Simulation summary

* orthorhombic Ca2 Ir2 Pb1 [Immm, no. 71]: r2SCAN unit cell volume 229.2 Å³, number of atoms in the cell 10
* orthorhombic B2 Cl1 K3 O10 Si3 [P21212, no. 18]: r2SCAN volume of the unit cell 515.3 Å³, number of atoms in the cell 38, volume per atom 13.56 Å³
* BaLaAgTeSe2 [Cmcm]: r²SCAN+rVV10 unit cell volume (Z = 4) 752.4 Å³, volume per atom 31.35 Å³
* TbVO3 [Pnma]: r²SCAN+U cell volume (20 atoms) 226.0 Å³